Computed values

When Fe and Ir on each other's sites in Hf4FeIr3 in I4/mmm (charge: 0) is calculated with r²SCAN, the energy to exchange two nearby atoms is 0.01 eV. We ran r²SCAN on Al and Fe on each other's sites in Co2FeAl in Fm-3m (charge: 0) and found that its energy to exchange two nearby atoms is 0.34 eV. We ran r²SCAN on a pair of Ir_Nb and Nb_Ir antisite defects in A15 Nb₃Ir (charge: 0) and found that its energy to exchange two nearby atoms is 1.66 eV. We ran r²SCAN on a pair of Fe_Sr and Sr_Fe antisite defects in SrFe₂As₂ in I4/mmm (charge: 0) (remark: ends as another defect, in which an exchanged atom lies far from the site that it was given) and found that its energy to exchange two nearby atoms is 4.41 eV. We ran r²SCAN on a pair of Pd_Y and Y_Pd antisite defects in Y₃Pd₅ in Cmcm (charge: 0) and found that its energy to exchange two nearby atoms is 1.88 eV. We ran r²SCAN on a pair of Mg_Zn and Zn_Mg antisite defects in MgZnSi₂As₄ in I4̄ (charge: 0) and found that its energy to exchange two nearby atoms is -0.10 eV.